{"compound": "HfCl", "space_group": "R-3m", "method": "LDA", "unit cell volume (hexagonal axes, Z = 6) [Å³]": 243.1}
{"compound": "CuAu6Al2", "space_group": "Fmmm", "method": "r2SCAN+rVV10", "unit cell volume [Å³]": 572.8, "number of formula units Z": 4}
{"compound": "Ag3PtCu2Al10", "space_group": "Amm2", "method": "EAM (force field)", "unit-cell volume [Å³]": 508.0, "number of formula units Z": 2}
{"compound": "TaCo4Al5", "space_group": "P4/mmm", "method": "r2SCAN+rVV10", "unit cell volume [Å³]": 122.1, "number of formula units Z": 1}
{"compound": "Mo3Mn4Al", "space_group": "R-3m", "method": "r2SCAN", "volume of the conventional unit cell (hexagonal axes) [Å³]": 345.1, "number of formula units Z": 3}
{"compound": "Mg6S3Se2Te", "space_group": "P4/mmm", "method": "PBE", "cell volume [Å³]": 245.3, "number of atoms in the cell": 12}
{"compound": "Mg3Cu2Ag3", "space_group": "P-62m", "method": "r2SCAN", "volume of the conventional unit cell [Å³]": 133.1, "number of formula units Z": 1}
{"compound": "Sc2TeSe2", "space_group": "Fddd", "method": "r2SCAN", "volume of the unit cell (Z = 16) [Å³]": 2112}
{"compound": "Tb2PdGe2", "space_group": "C2/m", "method": "r2SCAN", "unit cell volume [Å³]": 418.2, "number of atoms in the cell": 20}
{"compound": "MgCd3Zn2Te6", "space_group": "P3m1", "method": "SevenNet-l3i5+D3(BJ) (machine-learned potential)", "unit cell volume [Å³]": 388.1, "number of atoms in the cell": 12}
{"compound": "Ca2BiTaO6", "space_group": "I4/m", "method": "SevenNet-0 (machine-learned potential)", "cell volume [Å³]": 288.9, "number of atoms in the cell": 20}
{"compound": "Hf6O", "space_group": "P-31m", "method": "PBEsol", "volume of the conventional unit cell (Z = 1) [Å³]": 132.6}
{"compound": "ScVSi2", "space_group": "Pmn21", "method": "PET-MAD-S 1.6+D3(BJ) (machine-learned potential)", "unit cell volume [Å³]": 119.5, "number of atoms in the cell": 8}
{"compound": "zinc-blende boron phosphide", "method": "revPBE", "volume of the conventional unit cell (8 atoms) [Å³]": 95.64}
{"compound": "Zr16Co4As17", "space_group": "P-3m1", "method": "r2SCAN", "volume of the conventional unit cell [Å³]": 712.6, "number of formula units Z": 1}
{"compound": "CaIrO3 (calcium iridate)", "space_group": "Cmcm", "method": "SevenNet-l3i5 (machine-learned potential)", "cell volume [Å³]": 233.4, "number of formula units Z": 4}
{"compound": "BaSr2Mg", "space_group": "P4/mmm", "method": "r2SCAN", "unit cell volume (Z = 1) [Å³]": 197.6, "volume per atom [Å³]": 49.39}
{"compound": "LuV31C31H", "space_group": "C2/m", "method": "r2SCAN", "unit cell volume [Å³]": 1157, "number of atoms in the cell": 128}
{"compound": "Mg4Pt2GaGe", "space_group": "P-6m2", "method": "r2SCAN+SOC", "unit-cell volume [Å³]": 140.7, "number of atoms in the cell": 8, "volume per atom [Å³]": 17.59}
{"compound": "CGeSi4", "space_group": "P3m1", "method": "PET-MAD-S 1.6 (machine-learned potential)", "unit cell volume (Z = 1) [Å³]": 102.8}
{"compound": "V2Co", "space_group": "I4/mcm", "method": "PET-OMat-S (machine-learned potential)", "unit cell volume (Z = 4) [Å³]": 152.1}
{"compound": "Na2AuH5", "space_group": "I4mm", "method": "PET-OMAD-S (machine-learned potential)", "unit cell volume [Å³]": 194.5, "number of formula units Z": 2}
{"compound": "WTi2Ru5", "space_group": "Fmm2", "method": "r2SCAN", "unit cell volume (32 atoms) [Å³]": 459.6}
{"compound": "Ta2VC", "space_group": "P63/mmc", "method": "r2SCAN", "unit cell volume (Z = 2) [Å³]": 112.9, "volume per atom [Å³]": 14.12}
{"compound": "SrCo2GeP", "space_group": "Cm", "method": "PBEsol", "volume of the unit cell (30 atoms) [Å³]": 489.9, "volume per atom [Å³]": 16.33}
{"compound": "Bi", "space_group": "Pnma", "method": "SevenNet-0 (machine-learned potential)", "remark": "doubtful", "volume of the unit cell [Å³]": 141.1, "number of atoms in the cell": 4, "volume per atom [Å³]": 35.27}
{"compound": "CaF2-type iron disilicide", "method": "PBE", "unit-cell volume (Z = 4) [Å³]": 156.4}
{"compound": "Ga3BP4", "space_group": "R3m", "method": "vdW-DF-cx", "conventional cell volume (hexagonal axes, 24 atoms) [Å³]": 444.8}
{"compound": "MgZn3O4", "space_group": "Cm", "method": "PBEsol", "conventional cell volume [Å³]": 379.4, "number of formula units Z": 4}
{"compound": "RbTaF6", "space_group": "R-3m", "method": "PBE", "volume of the unit cell (hexagonal axes) [Å³]": 449.3, "number of atoms in the cell": 24}
{"compound": "In2GeO2N2", "space_group": "Imma", "method": "r2SCAN+rVV10", "volume of the unit cell [Å³]": 342.2, "number of atoms in the cell": 28}
{"compound": "LaPd2Ga", "space_group": "R-3m", "method": "rSCAN", "unit cell volume (hexagonal axes) [Å³]": 248.6, "number of formula units Z": 3, "volume per atom [Å³]": 20.72}